First-principles data

DFT-r2SCAN run on trigonal HgSb2 in P-3m1, trigonal finished: superconducting gap Δ = 0.37 meV, superconducting gap spread = 30 %, superconducting London penetration depth = 52 nm, coherence length in the superconducting state = 320 nm, electronic heat capacity coefficient renormalised by electron-phonon coupling = 3.7 mJ/(K² mol of formula units), density of states at the Fermi level for both spins = 0.30 per eV per atom
r2SCAN+rVV10 run on SnSb3Te6 in Cm finished: density of states at the Fermi level with spin-orbit coupling = 0.32 per eV per atom
DFT-r2SCAN run on rhombohedral AgNiPt2 in R-3m, rhombohedral, (10-11) surface plane, outermost layer half a plane of Ag, subsurface Pt finished: E_vac − EF = 4.90 eV
DFT-r2SCAN run on Sr2ScGaO5 in Ima2 finished: spontaneous polarization = 1.0 μC/cm2, switching energy barrier ΔE (upper limit) = 20.0 meV atom⁻¹, upper limit on the depth of the polar energy well = 20.0 meV atom⁻¹, upper limit of the intrinsic coercive field = 369 MV/cm, energy of the nonpolar reference structure relative to the polar phase = 20.0 meV atom⁻¹
DFT-r2SCAN run on hexagonal RhSn in P6/mmm, hexagonal finished: plasma frequency = 5.44 eV, Fermi-surface rms average of vF = 8.96 ×10⁵ m/s, λ × ρ0 = 15.4 ×10⁻¹⁶ Ω m², smallest principal plasma frequency = 2.62 eV, largest principal plasma frequency = 8.67 eV, ρλ product along the best axis = 6.27 ×10⁻¹⁶ Ω m²
DFT-HSE06 run on Cd0.75Mg0.25SiAs2 in I-42d, tetragonal, random solid solution finished: theoretical fundamental gap including spin–orbit effects = 1.62 eV
r2SCAN+rVV10 with HSE06 band edges run on cubic indium arsenide (110)/cubic calcium selenide (100) heterojunction finished: VBO (InAs − CaSe) = 1.14 eV, CBO (InAs − CaSe) = -1.42 eV
DFT-r2SCAN run on tetragonal Co2Ge2Lu in I4/mmm, tetragonal, +3% uniaxial strain along [001], other dimensions held finished: DOS within ~0.2 eV of EF = 0.416 states/eV per atom, E(ε) − E(0) = 9.267 meV atom⁻¹, uniaxial stress σ (positive in tension) = 6.496 GPa
DFT-r2SCAN run on tetragonal Pt2ScSrZn in I-4m2, tetragonal finished: bare Drude plasma energy = 3.84 eV, minimum unscreened plasma energy over polarizations = 3.56 eV, lowest plasmon excitation energy = 8.24 eV, localised surface plasmon Q factor (−ε1/ε2) for 633 nm light = 0.06, solar absorptivity of the opaque material = 48 %, luminous transmittance T_lum for a 10 nm thin film = 37 %
DFT-HSE06 run on tetragonal AsCu2PSi2Ta2 in P4mm, tetragonal finished: theoretical energy gap = 0.00 eV
r2SCAN+rVV10 run on TlGdTe2 in R-3m finished: one-dimensional rms displacement of Tl atoms at 0 K = 0.046 Å, one-dimensional rms displacement of Gd atoms at 0 K = 0.038 Å, one-dimensional rms displacement of Te atoms at 0 K = 0.040 Å
DFT-r2SCAN run on monoclinic Mg3Ru2Y4 in P2/m, monoclinic, (100) surface plane, outermost layer Mg, subsurface Y finished: E_vac − EF = 2.87 eV